Computed values

compound; symmetry; theory; result
Al1 C2 Sb1 Ti4; No. 187; PBEsol; unit cell volume (Z = 1) 112.9 Å³
Mg4 O6 Sn1 Zn1; No. 12; SevenNet-0+D3(BJ) (machine-learned potential); "unit cell volume 254.8 Å³; number of formula units Z 2"
Al3 In1 N6 Sc2; No. 1; MACE-MPA-0 (machine-learned potential); "unit cell volume 151.1 Å³; number of formula units Z 1"
As2 O6 Pb1; No. 162; HSE06; "unit cell volume 114.1 Å³; number of atoms in the cell 9; volume per atom 12.68 Å³"
Ir1 Se3 Y1; No. 62; HSE06+D3; "unit cell volume (Z = 4) 396.2 Å³; volume per atom 19.81 Å³"
F2 K1 Na1; No. 194; r2SCAN+rVV10; unit cell volume (8 atoms) 118.9 Å³
Cu2 In2 S4 Ti1; No. 132; r2SCAN+rVV10; "unit cell volume 384.5 Å³; number of formula units Z 2"
inverse spinel CoFe2O4; No. 74; rev-vdW-DF2; "unit cell volume 284.5 Å³; number of atoms in the cell 28; volume per atom 10.16 Å³"
Al3 Pt1 Ta2; No. 194; revTPSS; "unit cell volume 183.2 Å³; number of formula units Z 2; volume per atom 15.26 Å³"
Ra3 S3 Se1 Sn1; No. 160; r2SCAN+rVV10; "unit cell volume (hexagonal axes) 844.8 Å³; number of formula units Z 3"
C1 Ge2 Pb1; No. 156; LDA; "unit cell volume 74.18 Å³; number of atoms in the cell 4"
As1 K3 Se11 Ta2; No. 9; r2SCAN; unit cell volume (Z = 4) 1967 Å³
Ge1 Si7; No. 146; LDA; "unit cell volume (hexagonal axes) 430.0 Å³; number of atoms in the cell 24"
rock-salt GaTe; -; MS-B86bl; "unit cell volume 199.5 Å³; number of atoms in the cell 8; volume per atom 24.93 Å³"
Cd1 Cl2 H2 Mg1 O2; No. 156; MACE-MPA-0 (machine-learned potential); "unit cell volume 117.3 Å³; number of atoms in the cell 8; volume per atom 14.66 Å³"
Al3 B2 Ru4; No. 123; r2SCAN; "unit cell volume 210.6 Å³; number of formula units Z 2"
Ni1 Pt2; No. 71; r2SCAN; "unit cell volume 83.82 Å³; number of formula units Z 2"
B1 In1 Sb2; No. 115; PET-OMat-S (machine-learned potential); unit cell volume (Z = 1) 106.0 Å³
C14 F8 S2; No. 14; r2SCAN+D3(BJ); unit cell volume (48 atoms) 618.1 Å³
Co1 Cu2 Pd5; No. 139; r2SCAN; "unit cell volume 221.1 Å³; number of atoms in the cell 16"
Al1 C1 W2; No. 166; PBEsol; "unit cell volume (hexagonal axes) 157.1 Å³; number of formula units Z 3"
As1 Bi3; No. 8; rVV10; "unit cell volume 265.5 Å³; number of atoms in the cell 8"
Mo2 Na1 O8 Tm1; No. 126; r2SCAN; unit cell volume (Z = 2) 299.3 Å³
S1 Sb1 Se2 Zn1; No. 2; MACE-MPA-0+D3(BJ) (machine-learned potential); "unit cell volume 242.8 Å³; number of atoms in the cell 10"